compound & symmetry & functional & remark & result \\
\hline
InScAl2O6 & Cm & PBEsol & - & conventional cell volume (20 atoms) 229.9 Å³; volume per atom 11.49 Å³ \\
hexagonal WFe5 & P-62m & EAM (force field) & - & conventional cell volume (Z = 1) 72.12 Å³ \\
Sr3Al2P4 & C2/c & r2SCAN & - & conventional cell volume 897.8 Å³; number of atoms in the cell 36; volume per atom 24.94 Å³ \\
hexagonal Fe6Ga2B & P-62m & HSE06 & doubtful & conventional cell volume 108.1 Å³; number of atoms in the cell 9 \\